Calculated properties

DFT-r2SCAN gives orthorhombic Ag₂F₈HfSr [Pmmm] a Hf-site V_zz of 24.7 ×10²¹ V/m², a Hf quadrupolar asymmetry parameter η_Q of 0.91, a magnitude of C_Q(Hf) of 2015 MHz and a highest-frequency Hf NQR line of 393 MHz.